Ba₂IrSi [R3m] by r²SCAN+rVV10 → unscreened Drude plasma energy 3.03 eV, smallest principal Drude plasma energy ħω_p 1.15 eV, lowest plasmon energy 5.73 eV, localized surface plasmon resonance quality factor −ε1/ε2 at 633 nm 0.18, solar absorptance of an opaque sample 49 %, T_vis of a 10 nm film 43 %
urea phase IV (CH₄N₂O), at 0.5 GPa by PET-MAD-S 1.6+D3(BJ) (machine-learned potential) (remark: doubtful: it relaxed to a cell whose proportions differ from the given one's by over 8%) → mean atomic volume 7.8 Å³ per atom